First-principles data

[r2SCAN+rVV10] Ba₄P₃ [Pbam, #55]: distance to the next valence band = 0.02 eV
[r2SCAN+SOC] Ti3GaC [Cmcm]: energy of formation = -0.79 eV per atom
[PBEsol] Mg₇In₂Ga₂ [C2/m, #12]: density of states within about 0.4 eV of the Fermi level = 0.366 states/eV per atom
[r2SCAN+rVV10] KCrP₂Se₅S₂ [C2, #5]: volume = 25.8 Å³ per atom